HSE06 gives YB3C3 [No. 182] a unit-cell volume (14 atoms) of 159.2 Å³.
EAM (force field) predicts that CoNi5 [P4/mmm] has a conventional cell volume of 67.67 Å³ and a number of atoms in the cell of 6.
PET-OMAD-S (machine-learned potential) predicts that LaAg3In2 [No. 194] has a unit cell volume of 263.6 Å³ and a number of formula units Z of 2.
r²SCAN predicts that CaZn11 [No. 141] has a volume of the unit cell of 745.0 Å³ and a number of formula units Z of 4.
PBEsol predicts that GaAl2As3 [No. 156] has a cell volume V of 137.0 Å³ and a number of atoms in the cell of 6.
r²SCAN predicts that Ca8Sn2Te9 [No. 164] has a volume of the unit cell of 640.3 Å³ and a number of formula units Z of 1.
TM gives B2AsSb [No. 160] a unit cell volume (hexagonal axes, Z = 3) of 187.4 Å³.
r²SCAN predicts that ordered SrMg0.25Zn0.75 [No. 25] has a conventional cell volume of 267.0 Å³ and a number of atoms in the cell of 8.
HSE06 gives jacobsite (manganese ferrite) a unit cell volume (Z = 8) of 616.0 Å³.
r²SCAN+rVV10 gives AcVO4 [Pnma] a conventional cell volume (24 atoms) of 338.2 Å³.
r²SCAN+rVV10 predicts that CdGa4Sb4S [No. 8] has a unit cell volume of 554.6 Å³ and a number of atoms in the cell of 20.
r²SCAN+rVV10 predicts that Sr2Sc2Sn2O [No. 139] has a conventional cell volume of 349.0 Å³ and a number of formula units Z of 2.